Ti5MnRu4 (P4/mmm) | DFT-r2SCAN | electrons per atom (filled shells, Ti 3d): 2.8 | band centre from the Fermi level (filled shells, Ti 3d): -2.43 eV | electrons per atom (filled shells, Mn 3d): 5.9 | band centre from the Fermi level (filled shells, Mn 3d): -1.78 eV | electrons per atom (filled shells, Ru 4d): 7.4 | band centre from the Fermi level (filled shells, Ru 4d): -2.91 eV
Al (P-62m) | DFT-r2SCAN | electrons per atom (filled shells, Al 3p): 2.0 | band centre from the Fermi level (filled shells, Al 3p): -4.50 eV
Pd₃AuB (C2/m) | DFT-r2SCAN | electrons per atom (filled shells, Pd 4d): 9.2 | band centre from the Fermi level (filled shells, Pd 4d): -3.21 eV | electrons per atom (filled shells, Au 5d): 9.7 | band centre from the Fermi level (filled shells, Au 5d): -3.88 eV | electrons per atom (filled shells, B 2p): 2.2 | band centre from the Fermi level (filled shells, B 2p): -4.80 eV
Sn₄TeSe₃ (Pm) | r²SCAN+rVV10 | electrons per atom (filled shells, Sn 5s): 1.9 | band centre from the Fermi level (filled shells, Sn 5s): -6.49 eV | electrons per atom (filled shells, Sn 5p): 1.8 | electrons per atom (filled shells, Te 5s): 1.8 | band centre from the Fermi level (filled shells, Te 5s): -11.88 eV | electrons per atom (filled shells, Te 5p): 4.3
Mn4InGeC2 (P-6m2) | DFT-r2SCAN | electrons per atom (filled shells, Mn 3d): 5.7 | band centre from the Fermi level (filled shells, Mn 3d): -2.67 eV | electrons per atom (filled shells, In 5s): 1.1 | band centre from the Fermi level (filled shells, In 5s): -6.14 eV | electrons per atom (filled shells, In 5p): 2.3 | band centre from the Fermi level (filled shells, In 5p): -3.80 eV
UNi4P2 (P42/mnm) | DFT-r2SCAN | electrons per atom (filled shells, U 6d): 3.2 | electrons per atom (filled shells, U 5f): 2.9 | band centre from the Fermi level (filled shells, U 5f): -1.01 eV | electrons per atom (filled shells, Ni 3d): 8.8 | band centre from the Fermi level (filled shells, Ni 3d): -2.15 eV | electrons per atom (filled shells, P 3p): 3.6
HfZr₂Ga (P4/mmm) | DFT-r2SCAN | electrons per atom (filled shells, Hf 5d): 3.0 | band centre from the Fermi level (filled shells, Hf 5d): -1.60 eV | electrons per atom (filled shells, Zr 4d): 3.1 | band centre from the Fermi level (filled shells, Zr 4d): -1.60 eV | electrons per atom (filled shells, Ga 4s): 1.1 | band centre from the Fermi level (filled shells, Ga 4s): -6.91 eV
Na₄Ce₃MnSe₈ (R3̄m) | r²SCAN+rVV10 | electrons per atom (filled shells, Ce 5d): 1.9 | electrons per atom (filled shells, Ce 4f): 1.2 | electrons per atom (filled shells, Mn 3d): 5.3 | band centre from the Fermi level (filled shells, Mn 3d): -3.16 eV | electrons per atom (filled shells, Se 4p): 4.8